Formula  Space group  Method  Energy above hull [meV/atom]  Cohesive energy [eV/atom]  Density [g/cm³]
ScSrAsO  Pmc2_1, No. 26  r²SCAN  126  5.21  3.74